Within r2SCAN, ZrPdZn (Immm) is found to have a zirconium 4d density of states at the Fermi energy per eV per zirconium atom of 1.02, a palladium 4d density of states at the Fermi energy per eV per palladium atom of 0.18 and a zinc 3d density of states at the Fermi energy per eV per zinc atom of 0.009. Within r2SCAN+U+rVV10, MgMnBr4 (P2/m) is found to have an electron band mass of 2.00 m_e. Within r2SCAN+rVV10, C16H10Fe4O12S4 (P-1) is found to have a magnetic moment per atom of 0.00 μ_B/atom. Within SCAN+rVV10, Ru3Al2Si (Cmmm) (+3% biaxial strain in the (100) plane) is found to have a D(E) averaged from about 0.2 eV below to about 0.2 eV above EF of 0.564 states/eV per atom, a strain energy Es of 33.66 meV atom⁻¹ and an average in-plane stress (σxx + σyy)/2 (tensile > 0) of 13.49 GPa.